DFT results

We ran DFT (r2SCAN) on bismuth chloride (BiCl3) (Pnma, no. 62) and found that its formation energy per atom is -1.14 eV per atom. When BiCl3 (phase not stated) is measured, the formation enthalpy is -379.1 kJ/mol (298 K). When Hf6O (P-31c, no. 163) is calculated with DFT-LDA (remark: doubtful: it includes the strain energy of another functional's geometry), the formation energy per atom is -0.92 eV per atom.